At the r2SCAN level, S3Se4Y8Zn (space group R-3m) shows a 4d-projected electron count per Y site in the occupied bands of 2.2, a 3d-projected electron count per Zn site in the occupied bands of 9.9, an EF-referenced center of mass of the occupied Zn 3d partial DOS of -7.26 eV, a 4p-projected electron count per Se site in the occupied bands of 4.6, an EF-referenced center of mass of the occupied Se 4p partial DOS of -4.85 eV and a 3p-projected electron count per S site in the occupied bands of 4.6.

At the r2SCAN level, BaGe3O9Sr2 (space group P-1) shows a 2p-projected electron count per O site in the occupied bands of 5.1 and a centroid of the occupied O 2p PDOS (E_VBM = 0) of -1.86 eV.

At the r2SCAN level, InSnSrZn2 (space group I4mm) shows a 3d-projected electron count per Zn site in the occupied bands of 10, an EF-referenced center of mass of the occupied Zn 3d partial DOS of -7.63 eV, a 5s-projected electron count per In site in the occupied bands of 1.5, an EF-referenced center of mass of the occupied In 5s partial DOS of -5.96 eV, a 5p-projected electron count per In site in the occupied bands of 3.1 and an EF-referenced center of mass of the occupied In 5p partial DOS of -2.55 eV.

According to r²SCAN+rVV10, As4Ba4Sn (space group P42/nmc) has a 5p-projected electron count per Ba site in the occupied bands of 6.0, a centroid of the occupied Ba 5p PDOS (E_VBM = 0) of -13.20 eV, a 5s-projected electron count per Sn site in the occupied bands of 1.3, a centroid of the occupied Sn 5s PDOS (E_VBM = 0) of -7.90 eV, a 5p-projected electron count per Sn site in the occupied bands of 2.5 and a 4s-projected electron count per As site in the occupied bands of 1.7.

At the r2SCAN level, B4Mo3W3 (space group Amm2) shows a 5d-projected electron count per W site in the occupied bands of 4.8, an EF-referenced center of mass of the occupied W 5d partial DOS of -3.85 eV, a 4d-projected electron count per Mo site in the occupied bands of 5.1, an EF-referenced center of mass of the occupied Mo 4d partial DOS of -3.94 eV, a 2p-projected electron count per B site in the occupied bands of 2.5 and an EF-referenced center of mass of the occupied B 2p partial DOS of -5.01 eV.

At the r2SCAN level, Al2CuPt4Zn (space group R-3m) shows a 5d-projected electron count per Pt site in the occupied bands of 9.2, an EF-referenced center of mass of the occupied Pt 5d partial DOS of -3.95 eV, a 3d-projected electron count per Cu site in the occupied bands of 9.8, an EF-referenced center of mass of the occupied Cu 3d partial DOS of -2.73 eV, a 3d-projected electron count per Zn site in the occupied bands of 10 and an EF-referenced center of mass of the occupied Zn 3d partial DOS of -7.86 eV.

At the r²SCAN+rVV10 level, C10H10Na2O8S2 (space group P21/c) shows a 3p-projected electron count per S site in the occupied bands of 1.5 and a centroid of the occupied S 3p PDOS (E_VBM = 0) of -6.95 eV.

According to r2SCAN, Ta5P4 (space group I4/m) has a 5d-projected electron count per Ta site in the occupied bands of 4.1, an EF-referenced center of mass of the occupied Ta 5d partial DOS of -2.79 eV, a 3p-projected electron count per P site in the occupied bands of 3.6 and an EF-referenced center of mass of the occupied P 3p partial DOS of -3.85 eV.

According to r²SCAN+rVV10, BiSb3Te6 (space group R-3m) has a 6s-projected electron count per Bi site in the occupied bands of 2.0, a centroid of the occupied Bi 6s PDOS (E_VBM = 0) of -11.20 eV, a 6p-projected electron count per Bi site in the occupied bands of 2.6, a 5s-projected electron count per Sb site in the occupied bands of 1.9, a centroid of the occupied Sb 5s PDOS (E_VBM = 0) of -9.11 eV and a 5p-projected electron count per Sb site in the occupied bands of 2.8.

According to r2SCAN, Ga4RhZn (space group I4/mcm) has a 4p-projected electron count per Ga site in the occupied bands of 2.1 and an EF-referenced center of mass of the occupied Ga 4p partial DOS of -3.78 eV.

According to r2SCAN, Cu4InZr (space group F-43m) has a 4d-projected electron count per Zr site in the occupied bands of 3.3, an EF-referenced center of mass of the occupied Zr 4d partial DOS of -2.97 eV, a 3d-projected electron count per Cu site in the occupied bands of 9.7, an EF-referenced center of mass of the occupied Cu 3d partial DOS of -3.80 eV, a 5s-projected electron count per In site in the occupied bands of 1.2 and an EF-referenced center of mass of the occupied In 5s partial DOS of -7.11 eV.

According to r²SCAN+rVV10, AsBa2I (space group R-3m) has a 5p-projected electron count per Ba site in the occupied bands of 6.0, a centroid of the occupied Ba 5p PDOS (E_VBM = 0) of -12.88 eV, a 4s-projected electron count per As site in the occupied bands of 1.8, a centroid of the occupied As 4s PDOS (E_VBM = 0) of -8.27 eV, a 4p-projected electron count per As site in the occupied bands of 5.0 and a centroid of the occupied As 4p PDOS (E_VBM = 0) of -0.32 eV.

At the r2SCAN level, In3Sc2Zr3 (space group Pmmm) shows a 5p-projected electron count per In site in the occupied bands of 2.4 and an EF-referenced center of mass of the occupied In 5p partial DOS of -2.47 eV.

According to r2SCAN, Cu5Rh5Sr2 (space group Pmmm) has a 4d-projected electron count per Rh site in the occupied bands of 8.5, an EF-referenced center of mass of the occupied Rh 4d partial DOS of -2.17 eV, a 3d-projected electron count per Cu site in the occupied bands of 9.7 and an EF-referenced center of mass of the occupied Cu 3d partial DOS of -2.75 eV.

According to r²SCAN+rVV10, AgBiI6Li2 (space group R3) has a 4d-projected electron count per Ag site in the occupied bands of 9.9, a centroid of the occupied Ag 4d PDOS (E_VBM = 0) of -2.68 eV, a 6s-projected electron count per Bi site in the occupied bands of 2.0, a centroid of the occupied Bi 6s PDOS (E_VBM = 0) of -10.41 eV, a 6p-projected electron count per Bi site in the occupied bands of 2.3 and a 5p-projected electron count per I site in the occupied bands of 5.4.

At the r²SCAN+U level, CK3NiO7P (space group Pmmn) shows a 3p-projected electron count per K site in the occupied bands of 6.0, a centroid of the occupied K 3p PDOS (E_VBM = 0) of -11.79 eV, a 3d-projected electron count per Ni site in the occupied bands of 8.2, a centroid of the occupied Ni 3d PDOS (E_VBM = 0) of -2.36 eV, a 2p-projected electron count per C site in the occupied bands of 1.4 and a centroid of the occupied C 2p PDOS (E_VBM = 0) of -5.95 eV.

According to r2SCAN, Fe4Rh (space group R-3m) has a 3d-projected electron count per Fe site in the occupied bands of 6.7, an EF-referenced center of mass of the occupied Fe 3d partial DOS of -2.65 eV, a 4d-projected electron count per Rh site in the occupied bands of 8.4 and an EF-referenced center of mass of the occupied Rh 4d partial DOS of -3.17 eV.

At the r2SCAN level, Cu2Cd3P10 (space group R3m) shows a 3d-projected electron count per Cu site in the occupied bands of 9.7, a centroid of the occupied Cu 3d PDOS (E_VBM = 0) of -2.54 eV, a 4d-projected electron count per Cd site in the occupied bands of 10, a centroid of the occupied Cd 4d PDOS (E_VBM = 0) of -8.59 eV, a 3p-projected electron count per P site in the occupied bands of 3.7 and a centroid of the occupied P 3p PDOS (E_VBM = 0) of -4.05 eV.

According to r2SCAN, LaPd2Y (space group P21/m) has a 4d-projected electron count per Pd site in the occupied bands of 9.3 and an EF-referenced center of mass of the occupied Pd 4d partial DOS of -3.42 eV.

At the r2SCAN level, Cu3ZnGe (space group P-1) shows a 4p-projected electron count per Ge site in the occupied bands of 3.4 and an EF-referenced center of mass of the occupied Ge 4p partial DOS of -3.97 eV.

According to r²SCAN+rVV10, AsHgP (space group P-1) has a 5d-projected electron count per Hg site in the occupied bands of 10, an EF-referenced center of mass of the occupied Hg 5d partial DOS of -7.13 eV, a 4s-projected electron count per As site in the occupied bands of 1.8, an EF-referenced center of mass of the occupied As 4s partial DOS of -11.11 eV, a 4p-projected electron count per As site in the occupied bands of 3.3 and an EF-referenced center of mass of the occupied As 4p partial DOS of -4.31 eV.

According to r2SCAN, Co2HfIn (space group P4/mmm) has a 5p-projected electron count per In site in the occupied bands of 2.5 and an EF-referenced center of mass of the occupied In 5p partial DOS of -3.42 eV.

At the r²SCAN+rVV10 level, C16H7CuN9 (space group P-1) shows a 3d-projected electron count per Cu site in the occupied bands of 9.2, a centroid of the occupied Cu 3d PDOS (E_VBM = 0) of -2.91 eV, a 2p-projected electron count per C site in the occupied bands of 2.6, a centroid of the occupied C 2p PDOS (E_VBM = 0) of -5.65 eV, a 2p-projected electron count per N site in the occupied bands of 3.6 and a centroid of the occupied N 2p PDOS (E_VBM = 0) of -4.47 eV.

At the r2SCAN level, HfSc2Zn6 (space group P6/mmm) shows a 3d-projected electron count per Sc site in the occupied bands of 2.2, an EF-referenced center of mass of the occupied Sc 3d partial DOS of -1.67 eV, a 5d-projected electron count per Hf site in the occupied bands of 3.7, an EF-referenced center of mass of the occupied Hf 5d partial DOS of -1.98 eV, a 3d-projected electron count per Zn site in the occupied bands of 9.9 and an EF-referenced center of mass of the occupied Zn 3d partial DOS of -7.34 eV.

At the r2SCAN level, Cu4LaPd8 (space group I4/mmm) shows a 3d-projected electron count per Cu site in the occupied bands of 9.8 and an EF-referenced center of mass of the occupied Cu 3d partial DOS of -2.35 eV.

At the r2SCAN level, Y2IrGe6 (space group Cmce) shows a 4p-projected electron count per Ge site in the occupied bands of 2.8 and an EF-referenced center of mass of the occupied Ge 4p partial DOS of -3.45 eV.

According to r2SCAN, Au2S2Sc7 (space group Imm2) has a 3d-projected electron count per Sc site in the occupied bands of 1.9, an EF-referenced center of mass of the occupied Sc 3d partial DOS of -1.86 eV, a 5d-projected electron count per Au site in the occupied bands of 9.5, an EF-referenced center of mass of the occupied Au 5d partial DOS of -5.50 eV, a 3p-projected electron count per S site in the occupied bands of 4.8 and an EF-referenced center of mass of the occupied S 3p partial DOS of -5.34 eV.

According to r2SCAN, CuGaNiZn (space group F-43m) has a 4s-projected electron count per Ga site in the occupied bands of 1.4, an EF-referenced center of mass of the occupied Ga 4s partial DOS of -7.64 eV, a 4p-projected electron count per Ga site in the occupied bands of 3.1 and an EF-referenced center of mass of the occupied Ga 4p partial DOS of -4.17 eV.

At the r²SCAN+rVV10 level, Cs2InSb2Sr (space group Ibam) shows a 5p-projected electron count per Cs site in the occupied bands of 6.0, an EF-referenced center of mass of the occupied Cs 5p partial DOS of -10.54 eV, a 5s-projected electron count per In site in the occupied bands of 1.5, an EF-referenced center of mass of the occupied In 5s partial DOS of -4.96 eV, a 5p-projected electron count per In site in the occupied bands of 1.8 and a 5s-projected electron count per Sb site in the occupied bands of 1.7.

At the r2SCAN level, CsF6PbRh (space group Imma) shows a 5p-projected electron count per Cs site in the occupied bands of 6.0, a centroid of the occupied Cs 5p PDOS (E_VBM = 0) of -6.66 eV, a 6s-projected electron count per Pb site in the occupied bands of 1.9, a centroid of the occupied Pb 6s PDOS (E_VBM = 0) of -5.65 eV, a 6p-projected electron count per Pb site in the occupied bands of 0.7 and a centroid of the occupied Pb 6p PDOS (E_VBM = 0) of -4.44 eV.

At the r²SCAN+rVV10 level, C15H12Br2N2O3 (space group Cc) shows a 2p-projected electron count per N site in the occupied bands of 3.3, a centroid of the occupied N 2p PDOS (E_VBM = 0) of -5.53 eV, a 4p-projected electron count per Br site in the occupied bands of 5.0 and a centroid of the occupied Br 4p PDOS (E_VBM = 0) of -2.62 eV.

According to r2SCAN, Co7Lu2 (space group R-3m) has a 5d-projected electron count per Lu site in the occupied bands of 2.4, an EF-referenced center of mass of the occupied Lu 5d partial DOS of -2.81 eV, a 4f-projected electron count per Lu site in the occupied bands of 14, an EF-referenced center of mass of the occupied Lu 4f partial DOS of -4.53 eV, a 3d-projected electron count per Co site in the occupied bands of 7.7 and an EF-referenced center of mass of the occupied Co 3d partial DOS of -2.74 eV.